Simulation summary

DFT-PBEsol predicts that ZnCdHgO<sub>3</sub> in #1 has an average distance from Hg to its 4 nearest neighbors of 2.260 Å.